According to HSE06, rhombohedral LiTb2FeO6 [R-3] (remark: 4f levels left out) has a calculated Eg^dir of 2.63 eV. At the r²SCAN+U level, alpha-quartz-type ferric phosphate shows an energy above hull (E_hull) of 16 meV/atom and a mass per unit volume of 3.02 g/cm³. Experiment gives FePO4 (P3121) a density of 3.05 g/cm³ (α). At the r²SCAN level, hexagonal La3AuAl3Sn2 [P-62m] shows an abs. cross section per particle volume (small sphere in water, 400–700 nm) of 13 μm²/μm³ and an abs. cross section per particle volume (small sphere in water, 700–1350 nm) of 3.9 μm²/μm³. According to r²SCAN+D3(BJ), trigonal Nb3Sn2S5Se5 [P3m1] (remark: without LO-TO splitting) has a top zone-centre optical mode of 370 cm^-1. At the r²SCAN+U level, triclinic LaNiO2(O2) [P-1] shows a maximum magnetic moment on an individual atom of 0.92 μB, a magnetisation μ0M of 0.00 T and an energy change from FM to the most stable non-FM ordering of -5 meV per magnetic atom. At the r²SCAN level, rhombohedral ZnB9N(10-11) [R-3m] (outermost layer 3 B, subsurface B, from the bulk band edges) shows a surface electron affinity of 3.82 eV. According to r²SCAN+rVV10, tetragonal Tl2MgGeSe4 [I-42m] has an effective mass of holes in the a–b plane of 0.39 m_0 and a hole eff. mass (c direction) of 5.0 m_0. According to r²SCAN, the 121Sb Mössbauer spectrum of tetragonal Ba2MgRh4Sb3 [P-4m2] has a mean IS (vs. InSb) of 1.56 mm/s. At the r²SCAN+rVV10 level, triclinic C15H7NO3S [P-1] shows an absolute value of the nuclear quadrupole coupling constant of sulfur of 29.4 MHz and a max. NQR freq. (S) of 16.4 MHz. At the r²SCAN+rVV10 level, Sr2InGaN [P21/m] shows a position of the reflectivity dip of 570 nm and a reflectance at the local minimum of the reflection spectrum of 38 %. According to rev-vdW-DF2, monoclinic Mo2Te3(001) [C2/m] has a vacuum work function of 4.36 eV. At the r²SCAN+rVV10 level, Ba7I2Br12 [P-6] shows a Bader partial charge averaged over Ba sites of 1.57 e, a Bader partial charge averaged over I sites of -0.79 e and a Bader partial charge averaged over Br sites of -0.78 e. According to r²SCAN+rVV10, Tl2HgI2Br2 [Ama2] has a formation energy of -0.68 eV per atom. At the PET-OMat-S (machine-learned potential) level, cubic NbCo2Ir [Fm-3m] shows a volume per atom of 13.5 Å3/atom. At the r²SCAN shifted to the HSE06 gap level, tetragonal CeOSe [P4/nmm] shows a calculated onset–gap separation (E_onset − E_gap) of 0.04 eV, a direct absorption onset at α = 10 μm⁻¹ of 0.96 eV, an absorption coefficient at 589 nm from direct transitions of 65 per μm and an ideal solar conversion efficiency of a 0.5 micron thick PV cell without phonon-assisted absorption of 17.5 %. At the r²SCAN level, a vacancy of La next to interstitial H in hexagonal La2O3 [P-3m1] (remark: the host may rearrange around v_La–H_i(0); the host may rearrange around v_La(-1)) shows a binding energy (positive if bound) for Va_{La}′ + H_{i}^• ⇌ (Va_{La}-H_{i})^× of 1.34 eV.